Na2CrVN4 (space group #82) | r2SCAN | unit cell volume (16 atoms): 213.4 Å³
CdHgS2 (space group I-42d) | HSE06 | volume of the conventional unit cell: 411.6 Å³ | number of atoms in the cell: 16 | volume per atom: 25.73 Å³
B2 TiRu (space group #221) | r2SCAN | unit cell volume: 28.93 Å³ | number of atoms in the cell: 2
B2 FeCo (space group #221) | MEAM (force field) | unit cell volume: 23.36 Å³ | number of atoms in the cell: 2
LiYPo2 (space group #166) | HSE06 | unit-cell volume (hexagonal axes): 367.9 Å³ | number of atoms in the cell: 12
NbWSe3Te (space group #156) | PBE+D3(BJ) | unit cell volume (Z = 1): 129.4 Å³
Sb2AsS2 (space group C2/m) | r²SCAN+D4 | volume of the unit cell: 493.8 Å³ | number of atoms in the cell: 20
ScAlSi (space group #62) | r2SCAN | unit cell volume (Z = 4): 204.1 Å³
Ba2HfGeO6 (space group #123) | PET-OMat-S (machine-learned potential) | unit cell volume: 137.4 Å³ | number of atoms in the cell: 10
Rh2Cu3Al3 (space group #187) | PBE | cell volume V (8 atoms): 117.0 Å³ | volume per atom: 14.62 Å³
Zn3In (space group #63) | r2SCAN | cell volume: 281.3 Å³ | number of atoms in the cell: 16 | volume per atom: 17.58 Å³
Sr2Th5V8O32 (space group #81) | r2SCAN | unit cell volume (Z = 1): 624.6 Å³ | volume per atom: 13.29 Å³